Simulation summary

MgGaO(BO3) (space group Pnma, orthorhombic) by r²SCAN -> phonon free energy Fph(50 K) 94 meV/atom, phonon free energy Fph(100 K) 93 meV/atom, phonon free energy Fph(200 K) 88 meV/atom, phonon free energy Fph(298 K) 77 meV/atom, phonon free energy Fph(600 K) 12 meV/atom, phonon free energy Fph(1000 K) -126 meV/atom
Ca3PbH2 (space group Cmcm, orthorhombic), 600 K by r²SCAN -> κ_lat 1.1 W/(m K), isotopically pure lattice thermal conductivity 1.2 W/(m K), phonon thermal conductivity κph in grains of size 100 nm 0.94 W/(m K), lattice heat diffusivity 0.70 mm²/s, isochoric heat capacity per unit volume 1.63 MJ/(m³ K), mode-heat-capacity-weighted average anharmonic linewidth as a percentage of frequency 6.0
CaZnCu (space group P4/nmm, tetragonal) by GGA-PBEsol -> bulk resistivity at room temperature 13.2 μΩ·cm
LiMg10O9(OH)F2 (space group R-3m, rhombohedral) by HSE -> computed bandgap 6.41 eV
LaV2O6(IO3) (space group Pbcm, orthorhombic), magnesium dopant on a lanthanum site, Δμ from equilibrium with the host's decomposition products by r2SCAN with HSE06 band edges (remark: further charges may be stable) -> midgap formation energy 1.46 eV
BaCaAl4O8 (space group Imm2) by r²SCAN -> percent a-axis strain at 1% volumetric strain 0.40, per cent change in b-axis length for a unit-cell volume change of 1 per cent 0.26, per cent change in c-axis length for a unit-cell volume change of 1 per cent 0.34
SiSe2 (space group P-4m2, tetragonal), two-dimensional crystal, thickness 1 layer by PET-OMat-S+D3(BJ) (machine-learned potential) -> cleaving energy 0.30 J/m2
Zr2MnCoIr2Al2 (space group P-4m2) by r²SCAN -> Mn quadrupolar coupling constant CQ (absolute value) 5.77 MHz, Mn NQR frequency ν_NQR (highest line) 1.73 MHz, electric field gradient Vzz at Co -0.42 ×10²¹ V/m², electric field gradient asymmetry η at the cobalt nucleus 0.00, Co quadrupolar coupling constant CQ (absolute value) 4.26 MHz, Co NQR frequency ν_NQR (highest line) 0.912 MHz
Cd4ZnO5 (space group R3m, rhombohedral) by r²SCAN -> effective mass of electrons 0.07 m₀
Sc3Mg (space group Immm, orthorhombic) by r²SCAN -> 3d orbital population per Sc atom (occupied states) 1.9, barycentre of the filled part of the Sc 3d band referenced to the Fermi energy -0.80 eV
GaSiO3 (space group P-31m, trigonal) by DSH -> computed bandgap 7.00 eV
ZrNb2H6 (space group Immm, orthorhombic) by r²SCAN -> computed bandgap 0.00 eV